Crystal & Space group & Method & Remark & Result \\
\hline
CuBr3 & P3121, trigonal & rev-vdW-DF2 & - & unit cell volume (12 atoms) 331.2 Å³; volume per atom 27.60 Å³ \\
TiAuAl & P63/mmc, hexagonal & EAM (force field) & doubtful: it relaxed to a cell whose proportions differ from the given one's by over 8% & unit cell volume 107.2 Å³; number of formula units Z 2 \\
LiScAgAl & F-43m & HSE12s & - & unit cell volume (16 atoms) 272.5 Å³; volume per atom 17.03 Å³ \\
Sr2AuZn & R3m, rhombohedral & r2SCAN meta-GGA & - & unit cell volume (hexagonal axes) 417.9 Å³; number of atoms in the cell 12 \\
W6AlSiC4 & P-6m2 & DFT (PBEsol) & - & unit cell volume 145.3 Å³; number of atoms in the cell 12 \\
BP (boron phosphide) & P63/mmc, hexagonal & DFT-LDA & - & unit cell volume 61.22 Å³; number of atoms in the cell 4; volume per atom 15.31 Å³ \\
ordered Mg0.5Hg0.5F2 & Cmmm, orthorhombic & r2SCAN meta-GGA & - & unit cell volume (12 atoms) 164.8 Å³ \\
BeCdSe2 & Cm, monoclinic & mBEEF & - & unit cell volume 358.5 Å³; number of formula units Z 4 \\
LiBa2NiO4 & I-4, tetragonal & r2SCAN+U & - & unit cell volume (16 atoms) 242.4 Å³ \\
LaScPd2InGa & P2/m & DFT (PBEsol) & - & unit cell volume 246.1 Å³; number of atoms in the cell 12 \\
Al3InN4 & Cmmm & PET-OMat-S+D3(BJ) (machine-learned potential) & - & unit cell volume 150.2 Å³; number of formula units Z 2 \\
Fe3CoN & Pm-3m, cubic & r2SCAN meta-GGA & - & unit cell volume (Z = 1) 53.60 Å³ \\
Sb2O3 (antimony trioxide) & Fd-3m, cubic & PET-OMAD-S+D3(BJ) (machine-learned potential) & - & unit cell volume (Z = 16) 1259 Å³ \\
Cu2RhO2F & R-3m, rhombohedral & r2SCAN meta-GGA & - & unit cell volume (hexagonal axes, 18 atoms) 226.4 Å³; volume per atom 12.58 Å³ \\
L10 iron platinum & P4/mmm, tetragonal & DFT-LDA & - & unit cell volume (Z = 1) 26.11 Å³; volume per atom 13.06 Å³ \\
BeMg3S4 & P-43m, cubic & HSE06 hybrid DFT & - & unit cell volume 162.4 Å³; number of atoms in the cell 8 \\